Within self-consistent phonons (a learned potential corrected by r2SCAN, on DFT's structure as the potential relaxed it when warm), ZnNdSbO (space group P4/nmm) is found to have a vibrational free energy at 300 K from SCPH with an r2SCAN-corrected potential of -24.5 meV per atom, a degree of anharmonicity at 300 K (SCPH, machine-learned potential corrected to r2SCAN) of 0.25 and a lattice anharmonicity σ at 300 K (SCPH with an r²SCAN-corrected force field, zero-point effects omitted) of 0.25.